orthorhombic Au6InY (Pmm2) was studied in r²SCAN, where its shear modulus equals 18.7 GPa, its elastic modulus (E) equals 53.2 GPa, its Poisson's ratio equals 0.42, its mass density equals 15.1 g/cc, its bulk modulus −V(∂P/∂V) equals 117 GPa and its universal anisotropy equals 0.78.

Within r2SCAN+rVV10, monoclinic GeTe4Zr4 (C2/m) is found to have a shear modulus of 39.5 GPa, an elastic modulus (E) of 96.4 GPa, a Poisson's ratio of 0.22, a mass density of 6.73 g/cc, a bulk modulus −V(∂P/∂V) of 57.4 GPa and a universal anisotropy of 0.80.

Within r²SCAN, WMn2Ni9 (P4/mmm) is found to have an average Bader volume of W of 13.3 Å^3, an average Bader volume of Mn of 10.2 Å^3 and an average Bader volume of Ni of 11.4 Å^3.

AgZn3(CO3)4 (C2) was studied in r2SCAN and HSE06, where its ε(0) equals 11.2.

Within r2SCAN with HSE06 band edges, a vacant sulfur site in monoclinic CuSTeY (P21/c) (at the chemical potential limit most favorable to the defect) (remark: further charges may be stable) is found to have a formation energy (EF = Eg/2) of 2.35 eV.

Within r²SCAN, monoclinic O15Pb5Ti2Zr3 (Cm) is found to have a largest linear electro-optic coefficient of 18.6 pm/V, a maximum electro-optic figure of merit n³r of 261 pm/V and a largest n³r divided by the dielectric constant along the field of 6.44 pm/V.

hexagonal Mg5Y (P-62m) was studied in r²SCAN, where its NN Mg–Mg separation equals 3.12 angstrom and its distance between the nearest yttrium and magnesium atoms equals 3.33 angstrom.

Ti3Al5 (Fmm2) was studied in HSEsol, where its volume equals 16.0 Å³/atom.